PBEsol+DMFT run on RhAl5 in P4/mmm finished: Sommerfeld parameter γ = 4.932 mJ/(mol K²)
PBEsol+DMFT run on CuSiS2Se in C2/m, +1.2% biaxial strain in the (001) plane finished: Sommerfeld parameter γ = 8.830 mJ/(mol K²)
PBEsol+DMFT run on TaVGa in Imma finished: Sommerfeld parameter γ = 6.474 mJ/(mol K²)
PBEsol+DMFT run on Ti6PtAg in Pm-3 finished: Sommerfeld parameter γ = 26.064 mJ/(mol K²)
PBEsol+DMFT run on TaVNi12In2 in I4/mmm finished: Sommerfeld parameter γ = 7.14 mJ/(mol K²)
PBEsol+DMFT run on Rh2CuAl3 in P4/mmm finished: Sommerfeld parameter γ = 3.564 mJ/(mol K²)
PBEsol+DMFT run on B2 RhHf finished: Sommerfeld parameter γ = 4.338 mJ/(mol K²); vs experiment: RhHf (phase not stated): Sommerfeld coefficient = 2.5 mJ/(mol K²) (annealed 2 h at 1300 C, low-temperature specific heat)
PBEsol+DMFT run on YNiZnSi2 (100) in I-4m2, 7.8 Å film finished: Sommerfeld parameter γ = 8.100 mJ/(mol K²)